First-principles data

* alpha-Y2Si2O7: r²SCAN static k value 13
* molybdenite (MoS2) (P63/mmc, #194), S vacancy neighboring a Re-on-Mo substitution: HSE E(+1/0) - E_VBM 0.12 eV, E_CBM - E(+1/0) 1.31 eV, E(0/−1) - E_VBM 0.79 eV, E_CBM - E(0/−1) 0.65 eV
* Zn2MnNbO6 (P1, #1): r2SCAN+U E_hull 65 meV atom⁻¹, density ρ 5.79 g/cm3
* Cs4ZnSb2 (R-3m, #166): r2SCAN + SOC valence-band spin splitting 0.00 meV, VB spin-splitting coefficient α 0.00 eV Å, conduction-band spin splitting Δc 0.00 meV, spin-splitting parameter α of the conduction band 0.00 eV Å
* BaPbTeSe (P4/mmm): r2SCAN+rVV10 ΔE(VB1–VB2) 0.57 eV
* FePt5Ag2 (I4/mmm, #139): r²SCAN calculated bandgap 0.0 eV
* ZrTaRu2 (P4/mmm, #123): HSEsol calculated bandgap 0.0 eV
* Ca2Ir4PtB4 (Fmmm, #69): r²SCAN B quadrupolar coupling constant CQ (absolute value) 0.829 MHz, highest B NQR frequency 0.427 MHz
* SrTe3O8 (C2/c): r²SCAN average Sr Bader charge 1.68 e, average Te Bader charge 2.77 e, average O Bader charge -1.25 e
* MgNbPd6 (P4/mmm, #123): r²SCAN C11 290 GPa, C12 86.0 GPa, C13 144 GPa, C33 256 GPa, C44 112 GPa, C66 49.1 GPa
* hexagonal RhB, positive charge carriers (holes): HSE06 + SOC maximum power factor per unit relaxation time (PF/τ) at room temperature 0.0058 ×10¹⁰ W/(m K² s)
* MnSeTe, nanosheet: HSE03 total magnetic moment per atom 1.1 Bohr magnetons per atom
* CaZnSi2N4 (I-4, #82): HSE calculated bandgap 4.1 eV
* vertical phosphorene/SnSe heterostructure of monolayers: r2SCAN+rVV10 binding energy per unit area 21.1 meV/Å^2, vertical distance between the layers 3.34 Å, interfacial dipole 0.0886 eV
* Mg5Au4 (P63/mcm, #193): r²SCAN real part ε1 of the complex permittivity for 633 nm light -24, ε2 at 633 nm 13
* La3Pt2Sn4 (C2/m): r²SCAN absorption cross section per unit volume of a small sphere in water from 400 to 700 nm 15 μm²/μm³, absorption cross section per unit volume of a small sphere in water from 700 to 1350 nm 5.7 μm²/μm³